monoclinic Cu<sub>2</sub>GePbS<sub>2</sub>Se<sub>2</sub> (C2, no. 5) by hybrid DFT (HSE06) -> calculated band gap 1.71 eV
BeCu2BrCl3 (Cm), -1.6% biaxial strain in the (010) plane by PET-OMat-S (machine-learned potential) -> lowest optical phonon at the zone centre (negative if imaginary) 49.66 cm⁻¹
a-Si<sub>0.95</sub>B<sub>0.05</sub>O<sub>x</sub>N<sub>y</sub> (N/(N+O) = 0.05) by r2SCAN+rVV10 (remark: a learned potential made the glass; the cells have voids) -> density 2.27 g/cm³
monoclinic Se<sub>3</sub>Si<sub>2</sub>Te (Cm, no. 8) by r2SCAN + spin-orbit coupling -> undoped Seebeck coefficient (900 K) -438 μV/K
orthorhombic N<sub>4</sub>TiVW<sub>2</sub> (Pmm2, no. 25) by hybrid DFT (HSE06) (remark: doubtful: it includes the strain energy of another functional's geometry) -> formation energy -0.83 eV/atom
triclinic Na<sub>5</sub>UO<sub>2</sub>(HSO<sub>4</sub>)(SO<sub>4</sub>)<sub>3</sub>·H<sub>2</sub>O (P-1, no. 2) by DFT (r2SCAN) -> energy above hull 0.0 meV/atom, cohesive energy 4.53 eV/atom, density 3.31 g/cm³, formation energy with spin-orbit coupling -1.919 eV/atom
tetragonal Ga<sub>2</sub>In (I4/mmm, no. 139), with the lattice vectors of InSn<sub>2</sub> by DFT (r2SCAN) (remark: doubtful) -> density of states within about 0.2 eV of the Fermi level 0.551 states/eV per atom, mean Fermi velocity 8.813 10⁵ m/s
tetragonal CrMnO<sub>6</sub>Sr<sub>2</sub> (P4/mmm, no. 123) by r2SCAN+U -> field gradient Vzz (Sr) 1.61 ×10²¹ V/m², field gradient's asymmetry (Sr) 0.01, quadrupole coupling size (Sr) 11.9 MHz, highest NQR line (Sr) 1.98 MHz, field gradient Vzz (Mn) 0.70 ×10²¹ V/m², field gradient's asymmetry (Mn) 0.00
orthorhombic FeGeOSe (Pca2<sub>1</sub>, no. 29) by r2SCAN+rVV10 -> mean Bader basin volume (Fe) 11.7 Å³, mean Bader basin volume (Ge) 20.6 Å³, mean Bader basin volume (O) 12.2 Å³, mean Bader basin volume (Se) 28.5 Å³
trigonal Cd<sub>2</sub>Sb<sub>2</sub>Zn (P3m1, no. 156) by optB88-vdW -> density of states within about 0.2 eV of the Fermi level 0.294 states/eV per atom
Cs2CeS2Br2 (I4/mmm) by r2SCAN+rVV10 -> field gradient Vzz (Cs) -1.59 ×10²¹ V/m², field gradient's asymmetry (Cs) 0.00, quadrupole coupling size (Cs) 0.132 MHz, highest NQR line (Cs) 0.028 MHz, field gradient Vzz (S) -0.61 ×10²¹ V/m², field gradient's asymmetry (S) 0.38
rhombohedral AuIrS<sub>2</sub> (R-3m, no. 166) by hybrid DFT (HSE06) -> calculated least direct gap 2.51 eV, calculated band gap with spin-orbit coupling 2.09 eV, calculated least direct gap with spin-orbit coupling 2.51 eV
orthorhombic FeH<sub>3</sub>Hf (Cmcm, no. 63) by DFT (r2SCAN) -> electron mass (along b) 0.74 m_e, electron mass (along a) 1.2 m_e, electron mass (along c) 1.9 m_e
orthorhombic H<sub>4</sub>HgO<sub>6</sub>Te (Pna2<sub>1</sub>, no. 33) by r2SCAN+rVV10 -> mean electron effective mass 0.49 m_e
rhombohedral Ag<sub>2</sub>Cr<sub>3</sub>NiSe<sub>8</sub> (R-3m, no. 166) by r2SCAN + spin-orbit coupling -> spin magnetisation 0.33 T
TaSi<sub>2</sub>(0001) deposited on Al(111) by r2SCAN+rVV10 -> work of separation 3.40 J/m², shortest distance across 2.69 Å, contact potential 0.240 eV
CdZn2S3 (Cc), S vacancy, site 4a at 0.14 0.26 0.87 by DD-RSH-CAM (remark: further charges may be stable) -> transition level above valence band (+2/0) 1.94 eV, transition level below conduction band (+2/0) 1.53 eV
monoclinic HgTe<sub>6</sub> (C2, no. 5), temperature: 300, bands: hse06, carriers: holes, doping: 19 by strained cells' levels (r2SCAN, without spin-orbit coupling) -> holes' deformation potential 2.5 eV
SrTe(100) deposited on BP(110) by r2SCAN+rVV10 -> work of separation 0.660 J/m², shortest distance across 2.47 Å, interface dipole -1.79 eV
monoclinic As<sub>2</sub>Ga<sub>5</sub>P<sub>3</sub> (C2, no. 5), (100) slab, 13.1 Å thick film by DFT (r2SCAN) -> surface energy 1.27 J/m2
tetragonal As<sub>2</sub>CaNiV (I-4m2, no. 119), with the lattice vectors of SrVNiAs<sub>2</sub> by MACE-MPA-0 (machine-learned potential) -> lowest optical phonon at the zone centre (negative if imaginary) 70.30 cm⁻¹
freieslebenite AgPbS<sub>3</sub>Sb by hybrid DFT (HSE06) -> calculated band gap 1.89 eV; vs measured: band gap = 1.5 eV (freieslebenite)
CuAl5Se8 (C2) by DFT (r2SCAN) -> rms displacement along one axis (Al, 0 K) 5.2 pm, rms displacement along one axis (Al, 300 K) 9.8 pm, rms displacement along one axis (Cu, 0 K) 5.4 pm, rms displacement along one axis (Cu, 300 K) 13.1 pm, rms displacement along one axis (Se, 0 K) 4.4 pm, rms displacement along one axis (Se, 300 K) 9.9 pm
cubic BaCrSe<sub>3</sub> (Pm-3m, no. 221) by r2SCAN-L (remark: not the ground state) -> volume 25.2 Å³/atom